formula	symmetry	system	functional	remark	result
Hf3O	P6322	N substituting for O, 1 in 6	DFT (PBEsol)	-	density of states within about 0.4 eV of the Fermi level 0.571 states/eV per atom
YLu	P-6m2	(3+3) SL	r2SCAN+SOC	-	density of states within about 0.4 eV of the Fermi level 1.547 states/eV per atom
Ir3PtNi2	P3m1	-	vdW-DF-cx	-	density of states within about 0.4 eV of the Fermi level 1.484 states/eV per atom; spin polarisation near the Fermi level -22.25 %; largest spin moment on one atom 0.663 μB
MoSi7C8	I-4m2	Ge-on-Si substitution (Ge_Si) (site 1 of 2), 1 of 14 replaced	r2SCAN+D3(BJ)-ATM	-	density of states within about 0.4 eV of the Fermi level 0.071 states/eV per atom; spin polarisation near the Fermi level 49.37 %; net spin moment of the cell 3.954 μB; largest spin moment on one atom 1.092 μB
RuIn2	P4/mmm	-	SCAN	-	density of states within about 0.4 eV of the Fermi level 0.449 states/eV per atom
Sn2CdGeSeSTe2	Pm	1 + 1 superlattice	HSE06 hybrid DFT	-	density of states within about 0.4 eV of the Fermi level 0.115 states/eV per atom
IrNi3Si2	Pmc21	neutral vacant Si site (Va_Si) (next to 4 Ir and 5 Ni), supercell of 24 atoms	DFT (PBEsol)	-	density of states within about 0.4 eV of the Fermi level 0.644 states/eV per atom
BaZn2GeSi	I4mm	La-on-Ba substitution (La_Ba), 1 of 5 replaced	HSE06 hybrid DFT	-	density of states within about 0.4 eV of the Fermi level 0.185 states/eV per atom
LaMnAl6	P4/mmm	spins alternating (001) planes	PBEsol+SOC	-	density of states within about 0.4 eV of the Fermi level 0.510 states/eV per atom; largest spin moment on one atom 2.484 μB; largest orbital moment on one atom, in size 0.023 μB
Zr2Fe3Si	P63/mmc	Hf-on-Zr substitution (Hf_Zr), dopant: Hf, 25%	r2SCAN meta-GGA	-	density of states within about 0.4 eV of the Fermi level 0.431 states/eV per atom; spin polarisation near the Fermi level 8.02 %; net spin moment of the cell 8.465 μB; largest spin moment on one atom 2.011 μB
In2PSb	P-1	As-on-P substitution (As_P) (6-fold site), 1 of 9 replaced	OFR2	-	density of states within about 0.4 eV of the Fermi level 0.318 states/eV per atom
Mn4CrO8	C2/m	Zn-on-Mn substitution (Zn_Mn) (site 2 of 3), 1 of 8 replaced	r2SCAN+rVV10	not the ground state	density of states within about 0.4 eV of the Fermi level 0.138 states/eV per atom; spin polarisation near the Fermi level 13.76 %; net spin moment of the cell 31 μB; largest spin moment on one atom 4.161 μB
Mn3Pt4Ni4	Immm	-	r2SCAN meta-GGA	not the ground state	density of states within about 0.4 eV of the Fermi level 0.841 states/eV per atom; spin polarisation near the Fermi level -19.77 %; largest spin moment on one atom 3.799 μB
PuAl3	R-3m	In substituting for Al (site 1 of 2), 11.1% In	HSE06 hybrid DFT	not the ground state	density of states within about 0.4 eV of the Fermi level 0.321 states/eV per atom; spin polarisation near the Fermi level -3.29 %; net spin moment of the cell 15.38 μB; largest spin moment on one atom 4.779 μB
Sr3V2O5H2	Immm	N-on-O substitution (N_O) (site 1 of 3), dopant: N, 10%	DFT (PBEsol)	not the ground state	density of states within about 0.4 eV of the Fermi level 0.349 states/eV per atom; spin polarisation near the Fermi level 29.97 %; net spin moment of the cell 5.618 μB; largest spin moment on one atom 1.121 μB
RuPb2	I4/mcm	at the lattice parameters of RuSn2	r2SCAN meta-GGA	-	density of states within about 0.4 eV of the Fermi level 0.657 states/eV per atom; highest zone-centre vibration of the computed cell 228.0 cm⁻¹
LuPd3Au	Cm	-	HSE06 hybrid DFT	-	density of states within about 0.4 eV of the Fermi level 0.379 states/eV per atom
CdPbCu4O6	Pmm2	at the lattice parameters of CaCdCu4O6	r2SCAN meta-GGA	-	density of states within about 0.4 eV of the Fermi level 0.325 states/eV per atom
CsUTiTe5	Pmma	neutral vacant Te site (Va_Te) (4-fold site), supercell of 32 atoms	DFT (PBEsol)	-	density of states within about 0.4 eV of the Fermi level 0.981 states/eV per atom; spin polarisation near the Fermi level 63.12 %; net spin moment of the cell 8.485 μB; largest spin moment on one atom 1.870 μB
Ti6NiAg3Al2	I4mm	-	GAM	-	density of states within about 0.4 eV of the Fermi level 1.145 states/eV per atom
Pt3Ge	I4/mcm	-	vdW-DF-cx	-	density of states within about 0.4 eV of the Fermi level 0.392 states/eV per atom
ullmannite-type PdSbSe	-	-	DFT (PBEsol)	-	density of states within about 0.4 eV of the Fermi level 0.406 states/eV per atom
Hf3Zr3CN	P3	(1+1) SL	DFT (PBEsol)	-	density of states within about 0.4 eV of the Fermi level 0.781 states/eV per atom
ZrCd	P4/nmm	neutral vacant Cd site (Va_Cd), supercell of 36 atoms	DFT-LDA	-	density of states within about 0.4 eV of the Fermi level 0.763 states/eV per atom